Computed values

| Crystal | Symmetry | Method | Sliding energy barrier [meV/Å^2] | Sliding energy barrier (higher value if there are two interlayer gaps) [meV/Å^2] |
|---|---|---|---|---|
| ordered GeSe0.5S0.5 | Pmc21, orthorhombic | r2SCAN+D4 | 6.99 | 6.99 |
| CsRbHg | R3m, rhombohedral | vdW-DF-cx | 0.67 | 0.67 |
| Nb2Se3 | P-62c | r2SCAN+rVV10 | 0.28 | 0.28 |
| BS | C2/m, monoclinic | rev-vdW-DF2 | 1.06 | 1.06 |